crystal; space group; system; functional; remark; result
AuBaLaSTe2; Cmcm, No. 63; holes; r2SCAN with spin–orbit coupling; The undoped crystal's own electrons and holes change the coefficient by 10 μV/K or more up to 10¹⁸ per cm³ at 900 K, and the second set's often at heavier doping and lower temperature too. Those values hang on the gap, and on giving electrons and holes the same relaxation time. r2SCAN usually makes a gap too narrow; "600 K Seebeck coefficient when doped to 1e+18 carriers per cubic centimeter 554 μV K⁻¹; 600 K Seebeck coefficient when doped to 1e+19 carriers per cubic centimeter 359 μV K⁻¹; 600 K Seebeck coefficient when doped to 1e+20 carriers per cubic centimeter 192 μV K⁻¹; 600 K Seebeck coefficient when doped to 1e+21 carriers per cubic centimeter 92 μV K⁻¹"
Ag2BiS4Sc; P2/m, No. 10; holes; r2SCAN with spin–orbit coupling; The undoped crystal's own electrons and holes change the coefficient by 10 μV/K or more up to 10¹⁸ per cm³ at 900 K, and the second set's often at heavier doping and lower temperature too. Those values hang on the gap, and on giving electrons and holes the same relaxation time. r2SCAN usually makes a gap too narrow. HSE06 gives these bands a gap of 1.15 eV; "600 K Seebeck coefficient when doped to 1e+18 carriers per cubic centimeter 541 μV K⁻¹; 600 K Seebeck coefficient when doped to 1e+19 carriers per cubic centimeter 352 μV K⁻¹; 600 K Seebeck coefficient when doped to 1e+20 carriers per cubic centimeter 210 μV K⁻¹; 600 K Seebeck coefficient when doped to 1e+21 carriers per cubic centimeter 88 μV K⁻¹"
AgAlMg2Te4; I-42m, No. 121; free carriers (electrons); r2SCAN with spin–orbit coupling; -; "600 K Seebeck coefficient when doped to 1e+18 carriers per cubic centimeter -376 μV K⁻¹; 600 K Seebeck coefficient when doped to 1e+19 carriers per cubic centimeter -195 μV K⁻¹; 600 K Seebeck coefficient when doped to 1e+20 carriers per cubic centimeter -120 μV K⁻¹; 600 K Seebeck coefficient when doped to 1e+21 carriers per cubic centimeter -92 μV K⁻¹"
Pt5TlAs; P4/mmm; holes; HSE06 with spin–orbit coupling; -; "600 K Seebeck coefficient when doped to 1e+18 carriers per cubic centimeter -3 μV K⁻¹; 600 K Seebeck coefficient when doped to 1e+19 carriers per cubic centimeter -3 μV K⁻¹; 600 K Seebeck coefficient when doped to 1e+20 carriers per cubic centimeter -2 μV K⁻¹; 600 K Seebeck coefficient when doped to 1e+21 carriers per cubic centimeter 6 μV K⁻¹"
O4PdZn2; Imma, No. 74; free carriers (electrons); HSE06 with spin–orbit coupling; -; "600 K Seebeck coefficient when doped to 1e+18 carriers per cubic centimeter -571 μV K⁻¹; 600 K Seebeck coefficient when doped to 1e+19 carriers per cubic centimeter -379 μV K⁻¹; 600 K Seebeck coefficient when doped to 1e+20 carriers per cubic centimeter -222 μV K⁻¹; 600 K Seebeck coefficient when doped to 1e+21 carriers per cubic centimeter -111 μV K⁻¹"
LaNbO6Te; P-1, No. 2; holes; r2SCAN with spin–orbit coupling; The holes are so heavy that they may hop rather than move in bands, which the calculation assumes; "600 K Seebeck coefficient when doped to 1e+18 carriers per cubic centimeter 727 μV K⁻¹; 600 K Seebeck coefficient when doped to 1e+19 carriers per cubic centimeter 529 μV K⁻¹; 600 K Seebeck coefficient when doped to 1e+20 carriers per cubic centimeter 330 μV K⁻¹; 600 K Seebeck coefficient when doped to 1e+21 carriers per cubic centimeter 125 μV K⁻¹"
LaLiO2; P2_1/c, No. 14; holes; r2SCAN with spin–orbit coupling; -; "600 K Seebeck coefficient when doped to 1e+18 carriers per cubic centimeter 744 μV K⁻¹; 600 K Seebeck coefficient when doped to 1e+19 carriers per cubic centimeter 546 μV K⁻¹; 600 K Seebeck coefficient when doped to 1e+20 carriers per cubic centimeter 350 μV K⁻¹; 600 K Seebeck coefficient when doped to 1e+21 carriers per cubic centimeter 168 μV K⁻¹"
CuOPTh; P4/nmm, No. 129; free carriers (electrons); r2SCAN with spin–orbit coupling; The undoped crystal's own electrons and holes change the coefficient by 10 μV/K or more up to 10²⁰ per cm³ at 300 K, up to 10²⁰ at 600 K and up to 10²⁰ at 900 K, and the second set's often at heavier doping and lower temperature too. Those values, of which some even have their sign reversed, hang on the overlap, and on giving electrons and holes the same relaxation time. r2SCAN can close a real gap; "600 K Seebeck coefficient when doped to 1e+18 carriers per cubic centimeter -1 μV K⁻¹; 600 K Seebeck coefficient when doped to 1e+19 carriers per cubic centimeter -6 μV K⁻¹; 600 K Seebeck coefficient when doped to 1e+20 carriers per cubic centimeter -40 μV K⁻¹; 600 K Seebeck coefficient when doped to 1e+21 carriers per cubic centimeter -39 μV K⁻¹"
LiGaAs2O7; C2; electrons; r2SCAN with spin–orbit coupling; -; "600 K Seebeck coefficient when doped to 1e+18 carriers per cubic centimeter -463 μV K⁻¹; 600 K Seebeck coefficient when doped to 1e+19 carriers per cubic centimeter -269 μV K⁻¹; 600 K Seebeck coefficient when doped to 1e+20 carriers per cubic centimeter -104 μV K⁻¹"
ordered SrTe0.8Se0.2; I4/mmm, No. 139; holes; r2SCAN with spin–orbit coupling; -; "600 K Seebeck coefficient when doped to 1e+18 carriers per cubic centimeter 542 μV K⁻¹; 600 K Seebeck coefficient when doped to 1e+19 carriers per cubic centimeter 346 μV K⁻¹; 600 K Seebeck coefficient when doped to 1e+20 carriers per cubic centimeter 166 μV K⁻¹; 600 K Seebeck coefficient when doped to 1e+21 carriers per cubic centimeter 54 μV K⁻¹"
Mo2TeSe2S; P3m1; electrons; HSE06 with spin–orbit coupling; -; "600 K Seebeck coefficient when doped to 1e+18 carriers per cubic centimeter 16 μV K⁻¹; 600 K Seebeck coefficient when doped to 1e+19 carriers per cubic centimeter 15 μV K⁻¹; 600 K Seebeck coefficient when doped to 1e+21 carriers per cubic centimeter -10 μV K⁻¹"
SrTiV2O8; C2/m; holes; r2SCAN with spin–orbit coupling; -; "600 K Seebeck coefficient when doped to 1e+18 carriers per cubic centimeter 723 μV K⁻¹; 600 K Seebeck coefficient when doped to 1e+19 carriers per cubic centimeter 525 μV K⁻¹; 600 K Seebeck coefficient when doped to 1e+20 carriers per cubic centimeter 328 μV K⁻¹; 600 K Seebeck coefficient when doped to 1e+21 carriers per cubic centimeter 146 μV K⁻¹"
O5SiW; C2/c, No. 15; holes; HSE06 with spin–orbit coupling; -; "600 K Seebeck coefficient when doped to 1e+18 carriers per cubic centimeter 783 μV K⁻¹; 600 K Seebeck coefficient when doped to 1e+19 carriers per cubic centimeter 585 μV K⁻¹; 600 K Seebeck coefficient when doped to 1e+20 carriers per cubic centimeter 387 μV K⁻¹; 600 K Seebeck coefficient when doped to 1e+21 carriers per cubic centimeter 191 μV K⁻¹"
As3Ga5S3; Pmm2, No. 25; holes; r2SCAN with spin–orbit coupling; -; "600 K Seebeck coefficient when doped to 1e+18 carriers per cubic centimeter 504 μV K⁻¹; 600 K Seebeck coefficient when doped to 1e+19 carriers per cubic centimeter 306 μV K⁻¹; 600 K Seebeck coefficient when doped to 1e+20 carriers per cubic centimeter 118 μV K⁻¹; 600 K Seebeck coefficient when doped to 1e+21 carriers per cubic centimeter 51 μV K⁻¹"
HgP2; Pna2_1, No. 33; free carriers (electrons); HSE06 with spin–orbit coupling; -; "600 K Seebeck coefficient when doped to 1e+18 carriers per cubic centimeter -655 μV K⁻¹; 600 K Seebeck coefficient when doped to 1e+19 carriers per cubic centimeter -457 μV K⁻¹; 600 K Seebeck coefficient when doped to 1e+20 carriers per cubic centimeter -266 μV K⁻¹; 600 K Seebeck coefficient when doped to 1e+21 carriers per cubic centimeter -107 μV K⁻¹"
S2SeSr3; P-3m1, No. 164; free carriers (electrons); HSE06 with spin–orbit coupling; -; "600 K Seebeck coefficient when doped to 1e+18 carriers per cubic centimeter -581 μV K⁻¹; 600 K Seebeck coefficient when doped to 1e+19 carriers per cubic centimeter -384 μV K⁻¹; 600 K Seebeck coefficient when doped to 1e+20 carriers per cubic centimeter -195 μV K⁻¹; 600 K Seebeck coefficient when doped to 1e+21 carriers per cubic centimeter -60 μV K⁻¹"
BeGeN2; Pna21; electrons; HSE06 with spin–orbit coupling; -; "600 K Seebeck coefficient when doped to 1e+18 carriers per cubic centimeter -455 μV K⁻¹; 600 K Seebeck coefficient when doped to 1e+19 carriers per cubic centimeter -262 μV K⁻¹; 600 K Seebeck coefficient when doped to 1e+20 carriers per cubic centimeter -100 μV K⁻¹"
CaNbO4; P-1; electrons; r2SCAN with spin–orbit coupling; -; "600 K Seebeck coefficient when doped to 1e+18 carriers per cubic centimeter -755 μV K⁻¹; 600 K Seebeck coefficient when doped to 1e+19 carriers per cubic centimeter -557 μV K⁻¹; 600 K Seebeck coefficient when doped to 1e+20 carriers per cubic centimeter -359 μV K⁻¹; 600 K Seebeck coefficient when doped to 1e+21 carriers per cubic centimeter -165 μV K⁻¹"
BiInS3; Pnma, No. 62; holes; HSE06 with spin–orbit coupling; -; "600 K Seebeck coefficient when doped to 1e+18 carriers per cubic centimeter 748 μV K⁻¹; 600 K Seebeck coefficient when doped to 1e+19 carriers per cubic centimeter 550 μV K⁻¹; 600 K Seebeck coefficient when doped to 1e+20 carriers per cubic centimeter 354 μV K⁻¹; 600 K Seebeck coefficient when doped to 1e+21 carriers per cubic centimeter 175 μV K⁻¹"
Ag2S4SnZn; I-42m, No. 121; free carriers (electrons); r2SCAN with spin–orbit coupling; The undoped crystal's own electrons and holes change the coefficient by 10 μV/K or more up to 10¹⁸ per cm³ at 900 K, and the second set's often at heavier doping and lower temperature too. Those values hang on the gap, and on giving electrons and holes the same relaxation time. r2SCAN usually makes a gap too narrow. HSE06 gives these bands a gap of 1.34 eV; "600 K Seebeck coefficient when doped to 1e+18 carriers per cubic centimeter -351 μV K⁻¹; 600 K Seebeck coefficient when doped to 1e+19 carriers per cubic centimeter -171 μV K⁻¹; 600 K Seebeck coefficient when doped to 1e+20 carriers per cubic centimeter -60 μV K⁻¹"
Ba2O16Ti7; R-3, No. 148; free carriers (electrons); HSE06 with spin–orbit coupling; The electrons are so heavy that they may hop rather than move in bands, which the calculation assumes; "600 K Seebeck coefficient when doped to 1e+18 carriers per cubic centimeter -853 μV K⁻¹; 600 K Seebeck coefficient when doped to 1e+19 carriers per cubic centimeter -655 μV K⁻¹; 600 K Seebeck coefficient when doped to 1e+20 carriers per cubic centimeter -456 μV K⁻¹; 600 K Seebeck coefficient when doped to 1e+21 carriers per cubic centimeter -257 μV K⁻¹"
Cu2O4S; Fddd, No. 70; holes; HSE06 with spin–orbit coupling; -; "600 K Seebeck coefficient when doped to 1e+18 carriers per cubic centimeter 794 μV K⁻¹; 600 K Seebeck coefficient when doped to 1e+19 carriers per cubic centimeter 596 μV K⁻¹; 600 K Seebeck coefficient when doped to 1e+20 carriers per cubic centimeter 397 μV K⁻¹; 600 K Seebeck coefficient when doped to 1e+21 carriers per cubic centimeter 200 μV K⁻¹"
CdTe3Zn2; Cc, No. 9; free carriers (electrons); HSE06 with spin–orbit coupling; -; "600 K Seebeck coefficient when doped to 1e+18 carriers per cubic centimeter -306 μV K⁻¹; 600 K Seebeck coefficient when doped to 1e+19 carriers per cubic centimeter -133 μV K⁻¹; 600 K Seebeck coefficient when doped to 1e+20 carriers per cubic centimeter -55 μV K⁻¹"
Rh2UO6; P42/mnm; holes; r2SCAN with spin–orbit coupling; The undoped crystal's own electrons and holes change the coefficient by 10 μV/K or more up to 10¹⁹ per cm³ at 600 K and up to 10²⁰ at 900 K, and the second set's often at heavier doping and lower temperature too. Those values hang on the gap, and on giving electrons and holes the same relaxation time. r2SCAN usually makes a gap too narrow. HSE06 gives these bands a gap of 1.96 eV; "600 K Seebeck coefficient when doped to 1e+18 carriers per cubic centimeter 455 μV K⁻¹; 600 K Seebeck coefficient when doped to 1e+19 carriers per cubic centimeter 462 μV K⁻¹; 600 K Seebeck coefficient when doped to 1e+20 carriers per cubic centimeter 378 μV K⁻¹; 600 K Seebeck coefficient when doped to 1e+21 carriers per cubic centimeter 190 μV K⁻¹"
AgAlCd2Te4; I-42m, No. 121; free carriers (electrons); r2SCAN with spin–orbit coupling; -; "600 K Seebeck coefficient when doped to 1e+18 carriers per cubic centimeter -315 μV K⁻¹; 600 K Seebeck coefficient when doped to 1e+19 carriers per cubic centimeter -141 μV K⁻¹; 600 K Seebeck coefficient when doped to 1e+20 carriers per cubic centimeter -51 μV K⁻¹"
GeO8S2; C2/c, No. 15; holes; r2SCAN with spin–orbit coupling; The holes are so heavy that they may hop rather than move in bands, which the calculation assumes; "600 K Seebeck coefficient when doped to 1e+18 carriers per cubic centimeter 874 μV K⁻¹; 600 K Seebeck coefficient when doped to 1e+19 carriers per cubic centimeter 675 μV K⁻¹; 600 K Seebeck coefficient when doped to 1e+20 carriers per cubic centimeter 477 μV K⁻¹; 600 K Seebeck coefficient when doped to 1e+21 carriers per cubic centimeter 280 μV K⁻¹"
SrCu2F8; I422; electrons; HSE06 with spin–orbit coupling; The electrons are so heavy that they may hop rather than move in bands, which the calculation assumes; "600 K Seebeck coefficient when doped to 1e+18 carriers per cubic centimeter -806 μV K⁻¹; 600 K Seebeck coefficient when doped to 1e+19 carriers per cubic centimeter -608 μV K⁻¹; 600 K Seebeck coefficient when doped to 1e+20 carriers per cubic centimeter -410 μV K⁻¹; 600 K Seebeck coefficient when doped to 1e+21 carriers per cubic centimeter -212 μV K⁻¹"
pyrochlore La2O7Sn2; -; holes; r2SCAN with spin–orbit coupling; -; "600 K Seebeck coefficient when doped to 1e+18 carriers per cubic centimeter 765 μV K⁻¹; 600 K Seebeck coefficient when doped to 1e+19 carriers per cubic centimeter 567 μV K⁻¹; 600 K Seebeck coefficient when doped to 1e+20 carriers per cubic centimeter 369 μV K⁻¹; 600 K Seebeck coefficient when doped to 1e+21 carriers per cubic centimeter 177 μV K⁻¹"
Cs3Mg2Cl7; I4/mmm; holes; HSE06 with spin–orbit coupling; The holes are so heavy that they may hop rather than move in bands, which the calculation assumes; "600 K Seebeck coefficient when doped to 1e+18 carriers per cubic centimeter 822 μV K⁻¹; 600 K Seebeck coefficient when doped to 1e+19 carriers per cubic centimeter 624 μV K⁻¹; 600 K Seebeck coefficient when doped to 1e+20 carriers per cubic centimeter 425 μV K⁻¹; 600 K Seebeck coefficient when doped to 1e+21 carriers per cubic centimeter 225 μV K⁻¹"
F8SnY2; C2/m, No. 12; free carriers (electrons); HSE06 with spin–orbit coupling; -; "600 K Seebeck coefficient when doped to 1e+18 carriers per cubic centimeter -638 μV K⁻¹; 600 K Seebeck coefficient when doped to 1e+19 carriers per cubic centimeter -441 μV K⁻¹; 600 K Seebeck coefficient when doped to 1e+20 carriers per cubic centimeter -251 μV K⁻¹; 600 K Seebeck coefficient when doped to 1e+21 carriers per cubic centimeter -118 μV K⁻¹"
AgAsO5Ti; C2/c, No. 15; holes; HSE06 with spin–orbit coupling; The holes are so heavy that they may hop rather than move in bands, which the calculation assumes; "600 K Seebeck coefficient when doped to 1e+18 carriers per cubic centimeter 792 μV K⁻¹; 600 K Seebeck coefficient when doped to 1e+19 carriers per cubic centimeter 594 μV K⁻¹; 600 K Seebeck coefficient when doped to 1e+20 carriers per cubic centimeter 395 μV K⁻¹; 600 K Seebeck coefficient when doped to 1e+21 carriers per cubic centimeter 194 μV K⁻¹"
KNaSe; Pnma; holes; HSE06 with spin–orbit coupling; -; "600 K Seebeck coefficient when doped to 1e+18 carriers per cubic centimeter 701 μV K⁻¹; 600 K Seebeck coefficient when doped to 1e+19 carriers per cubic centimeter 503 μV K⁻¹; 600 K Seebeck coefficient when doped to 1e+20 carriers per cubic centimeter 308 μV K⁻¹; 600 K Seebeck coefficient when doped to 1e+21 carriers per cubic centimeter 130 μV K⁻¹"